Mobile electrons in GeO (germanous oxide) (Pca2_1, orthorhombic) was studied in r2SCAN with spin–orbit coupling, where its (PF/τ)_max (300 K) equals 24 ×10¹⁰ W/(m K² s), its (PF/τ)_max (600 K) equals 66 ×10¹⁰ W/(m K² s) and its (PF/τ)_max (900 K) equals 100 ×10¹⁰ W/(m K² s).

Hole carriers in C16H12Ag2N8 (P-1, triclinic) was studied in r2SCAN with spin–orbit coupling, where its (PF/τ)_max (300 K) equals 5.4 ×10¹⁰ W/(m K² s), its (PF/τ)_max (600 K) equals 8.2 ×10¹⁰ W/(m K² s) and its (PF/τ)_max (900 K) equals 8.2 ×10¹⁰ W/(m K² s).

Hole carriers in Te2Se (P6_3mc, hexagonal) was studied in r2SCAN with spin–orbit coupling (remark: The undoped crystal's own electrons and holes change the coefficient by 10 μV/K or more up to 10¹⁹ per cm³ at 600 K and up to 10²⁰ at 900 K, and the second set's often at heavier doping and lower temperature too. Those values, of which some even have their sign reversed, hang on the gap, and on giving electrons and holes the same relaxation time. r2SCAN usually makes a gap too narrow. HSE06 gives these bands a gap of 0.41 eV), where its (PF/τ)_max (300 K) equals 40 ×10¹⁰ W/(m K² s), its (PF/τ)_max (600 K) equals 73 ×10¹⁰ W/(m K² s) and its (PF/τ)_max (900 K) equals 94 ×10¹⁰ W/(m K² s).

Within r2SCAN with spin–orbit coupling, mobile electrons in CaYCuTe2Se (Cmcm, orthorhombic) (remark: The undoped crystal's own electrons and holes change the coefficient by 10 μV/K or more up to 10¹⁸ per cm³ at 900 K, and the second set's often at heavier doping and lower temperature too. Those values hang on the gap, and on giving electrons and holes the same relaxation time. r2SCAN usually makes a gap too narrow. HSE06 gives these bands a gap of 1.01 eV) is found to have a (PF/τ)_max (300 K) of 3.9 ×10¹⁰ W/(m K² s), a (PF/τ)_max (600 K) of 11 ×10¹⁰ W/(m K² s) and a (PF/τ)_max (900 K) of 20 ×10¹⁰ W/(m K² s).

Within HSE06 with spin–orbit coupling, hole carriers in AgCuGa2Se4 (I-4, tetragonal) is found to have a (PF/τ)_max (300 K) of 9.0 ×10¹⁰ W/(m K² s), a (PF/τ)_max (600 K) of 31 ×10¹⁰ W/(m K² s) and a (PF/τ)_max (900 K) of 53 ×10¹⁰ W/(m K² s).

Hole carriers in Al6C3N2 (R-3m, rhombohedral) was studied in r2SCAN with spin–orbit coupling (remark: The undoped crystal's own electrons and holes change the coefficient by 10 μV/K or more up to 10²⁰ per cm³ at 300 K, up to 10²¹ at 600 K and up to 10²¹ at 900 K, and the second set's often at heavier doping and lower temperature too. Those values, of which some even have their sign reversed, hang on the gap, and on giving electrons and holes the same relaxation time. r2SCAN can close a real gap. HSE06 gives these bands a gap of 0.40 eV), where its (PF/τ)_max (300 K) equals 6.8 ×10¹⁰ W/(m K² s), its (PF/τ)_max (600 K) equals 12 ×10¹⁰ W/(m K² s) and its (PF/τ)_max (900 K) equals 11 ×10¹⁰ W/(m K² s).

Holes in Ti2GeO6 (Ibam) was studied in r2SCAN with spin–orbit coupling (remark: The holes are so heavy that they may hop rather than move in bands, which the calculation assumes), where its (PF/τ)_max (300 K) equals 12 ×10¹⁰ W/(m K² s), its (PF/τ)_max (600 K) equals 15 ×10¹⁰ W/(m K² s) and its (PF/τ)_max (900 K) equals 15 ×10¹⁰ W/(m K² s).

Within HSE06 with spin–orbit coupling, electrons in Ba3SrSi2 (Pmc21) is found to have a maximum power factor per unit relaxation time (PF/τ) for Seebeck magnitudes ≥ 100 μV/K at 300 K of 3.0 ×10¹⁰ W/(m K² s) and a maximum power factor per unit relaxation time (PF/τ) for Seebeck magnitudes ≥ 100 μV/K at 600 K of 11 ×10¹⁰ W/(m K² s).

Within HSE06 with spin–orbit coupling, holes in AgCuAl2Te4 (I-4) is found to have a (PF/τ)_max (300 K) of 6.1 ×10¹⁰ W/(m K² s), a (PF/τ)_max (600 K) of 20 ×10¹⁰ W/(m K² s) and a (PF/τ)_max (900 K) of 36 ×10¹⁰ W/(m K² s).

Within HSE06 with spin–orbit coupling, hole carriers in BaLaAuTeSe2 (Cmcm, orthorhombic) is found to have a (PF/τ)_max (300 K) of 5.7 ×10¹⁰ W/(m K² s), a (PF/τ)_max (600 K) of 13 ×10¹⁰ W/(m K² s) and a (PF/τ)_max (900 K) of 20 ×10¹⁰ W/(m K² s).

Mobile electrons in MgTiF6 (magnesium fluorotitanate) (R-3, rhombohedral) was studied in HSE06 with spin–orbit coupling (remark: The electrons are so heavy that they may hop rather than move in bands, which the calculation assumes), where its (PF/τ)_max (300 K) equals 7.7 ×10¹⁰ W/(m K² s), its (PF/τ)_max (600 K) equals 5.4 ×10¹⁰ W/(m K² s) and its (PF/τ)_max (900 K) equals 3.9 ×10¹⁰ W/(m K² s).

Mobile electrons in Ba5Sn3 (I4/mcm, tetragonal) was studied in r2SCAN with spin–orbit coupling (remark: The undoped crystal's own electrons and holes change the coefficient by 10 μV/K or more up to 10²⁰ per cm³ at 300 K, up to 10²¹ at 600 K and up to 10²¹ at 900 K, and the second set's often at heavier doping and lower temperature too. Those values, of which some even have their sign reversed, hang on the overlap, and on giving electrons and holes the same relaxation time. r2SCAN can close a real gap. HSE06 gives these bands no gap), where its (PF/τ)_max (300 K) equals 4.0 ×10¹⁰ W/(m K² s) and its (PF/τ)_max (600 K) equals 5.6 ×10¹⁰ W/(m K² s).

Holes in CaAs (P-62m) was studied in r2SCAN with spin–orbit coupling (remark: The undoped crystal's own electrons and holes change the coefficient by 10 μV/K or more up to 10¹⁹ per cm³ at 300 K, up to 10²⁰ at 600 K and up to 10²⁰ at 900 K, and the second set's often at heavier doping and lower temperature too. Those values, of which some even have their sign reversed, hang on the gap, and on giving electrons and holes the same relaxation time. r2SCAN can close a real gap. HSE06 gives these bands a gap of 0.27 eV), where its maximum power factor per unit relaxation time (PF/τ) for Seebeck magnitudes ≥ 100 μV/K at 600 K equals 11 ×10¹⁰ W/(m K² s) and its maximum power factor per unit relaxation time (PF/τ) for Seebeck magnitudes ≥ 100 μV/K at 900 K equals 21 ×10¹⁰ W/(m K² s).

Within HSE06 with spin–orbit coupling, electrons in Ge2As2Se5 (P-3m1) is found to have a (PF/τ)_max (900 K) of 90 ×10¹⁰ W/(m K² s).

Within r2SCAN with spin–orbit coupling, hole carriers in Ga2SbP (P-4m2, tetragonal) (remark: The undoped crystal's own electrons and holes change the coefficient by 10 μV/K or more up to 10¹⁸ per cm³ at 600 K and up to 10¹⁹ at 900 K, and the second set's often at heavier doping and lower temperature too. Those values, of which some even have their sign reversed, hang on the gap, and on giving electrons and holes the same relaxation time. r2SCAN usually makes a gap too narrow. HSE06 gives these bands a gap of 0.68 eV) is found to have a (PF/τ)_max (300 K) of 5.4 ×10¹⁰ W/(m K² s), a (PF/τ)_max (600 K) of 22 ×10¹⁰ W/(m K² s) and a (PF/τ)_max (900 K) of 52 ×10¹⁰ W/(m K² s).

Mobile electrons in MgSc2SnO6 (R3, rhombohedral) was studied in HSE06 with spin–orbit coupling, where its (PF/τ)_max (300 K) equals 2.9 ×10¹⁰ W/(m K² s), its (PF/τ)_max (600 K) equals 8.0 ×10¹⁰ W/(m K² s) and its (PF/τ)_max (900 K) equals 14 ×10¹⁰ W/(m K² s).